DFT results

Compound  Space group  Theory  Result
tetragonal In2AlAs2Sb  I-4m2  GGA-PBEsol  cell volume V 338.2 Å³; number of formula units Z 2
delta-tungsten mononitride  P-6m2  PET-OMat-S (machine-learned potential)  volume of the conventional unit cell (2 atoms) 20.73 Å³
tetragonal SrAc2S2H4  I4/mmm  SOGGA  unit cell volume 326.9 Å³; number of atoms in the cell 18; volume per atom 18.16 Å³
orthorhombic intermetallic TiTaAl6  Cmmm  EAM (force field)  volume of the unit cell (Z = 2) 268.4 Å³
orthorhombic barium zinc sulfide BaZnS2  Pnma  r²SCAN  conventional cell volume (Z = 4) 397.8 Å³
rhombohedral HfTi2Nb2C4As  R-3m  r²SCAN  unit cell volume (hexagonal axes, Z = 3) 369.0 Å³
monoclinic niobium platinum sulfide NbPtS4  C2/m  PBE+D3(BJ)  cell volume V 225.8 Å³; number of atoms in the cell 12
orthorhombic thallium lead sulfide Tl2PbS3  Immm  r2SCAN+rVV10  volume of the conventional unit cell (Z = 2) 297.1 Å³; volume per atom 24.76 Å³
CsCl-type yttrium monoantimonide  Pm-3m  r²SCAN  unit-cell volume 55.00 Å³; number of formula units Z 1
orthorhombic La2Ag2ZnHgGa4  C222  MACE-MPA-0 (machine-learned potential)  unit cell volume (20 atoms) 431.8 Å³
orthorhombic cadmium arsenide CdAs  Pbca  r2SCAN+rVV10  volume of the unit cell 376.6 Å³; number of formula units Z 8
Sn3GeO8  Cmmm  rigid-ion Morse (force field)  unit cell volume (24 atoms) 270.7 Å³
Co2Ga2Ge  P-3m1  r²SCAN  cell volume (10 atoms) 133.2 Å³; volume per atom 13.32 Å³
orthorhombic niobium carbide Nb7C2  Pmn21  r²SCAN  volume of the unit cell 1111 Å³; number of formula units Z 8
NASICON-type RbSn2P3O12  -  MACE-MPA-0 (machine-learned potential)  volume of the unit cell (hexagonal axes) 1527 Å³; number of atoms in the cell 108
cubic intermetallic HfPtCuIn  F-43m  PET-OMAD-S (machine-learned potential)  cell volume V 267.2 Å³; number of atoms in the cell 16; volume per atom 16.70 Å³
tetragonal Na2HCl  P4/mmm  SCAN  volume of the unit cell (Z = 1) 76.06 Å³
tetragonal AlF3 (aluminium trifluoride)  I4/mcm  r²SCAN  unit cell volume 181.4 Å³; number of atoms in the cell 16
trigonal intermetallic FePt2Ni  P3m1  GGA-PBEsol  volume of the conventional unit cell 53.09 Å³; number of atoms in the cell 4
monoclinic Y4InAsTe2  P2/m  r2SCAN+rVV10  volume of the unit cell 225.1 Å³; number of atoms in the cell 8
tetragonal beryllium indium aluminum telluride BeInAlTe4  I-4  r²SCAN  unit-cell volume 435.8 Å³; number of atoms in the cell 14
trigonal titanium molybdenum carbide TiMoC  P3m1  optB88-vdW  unit cell volume 37.83 Å³; number of atoms in the cell 3
rhombohedral calcium lanthanum zirconium oxide CaLa2ZrO6  R3  GAM  unit cell volume (hexagonal axes, Z = 3) 469.0 Å³
cubic CoSbTe  P213  r²SCAN  unit cell volume (Z = 4) 244.1 Å³; volume per atom 20.34 Å³
triclinic Mg16Zn8PoSe15S8  P1  r2SCANh  cell volume V 1158 Å³; number of formula units Z 1
tetragonal CsKAgSbCl6  P4/nmm  GGA-PBEsol  cell volume V 580.9 Å³; number of atoms in the cell 20; volume per atom 29.04 Å³
inverse spinel diiron nickel tetraoxide  Imma  r2SCAN+D4  unit cell volume 288.7 Å³; number of formula units Z 4; volume per atom 10.31 Å³
tetragonal perovskite barium metatitanate  -  r²SCAN  unit-cell volume (Z = 1) 64.73 Å³
tetragonal SnSiO4  I41md  r²SCAN  unit cell volume (24 atoms) 239.5 Å³
monoclinic Fr2ZnCdSbAs  Cm  GGA-PBEsol  conventional cell volume 856.6 Å³; number of formula units Z 4
hexagonal intermetallic LiCuZn2  P63/mmc  r²SCAN  unit cell volume 115.9 Å³; number of formula units Z 2
hexagonal diamond elemental silicon  P63/mmc  BLYP  unit cell volume 86.68 Å³; number of atoms in the cell 4